NiO6Sr2Zr in Fm-3m by r2SCAN+U → max. NQR freq. (O) 2.00 MHz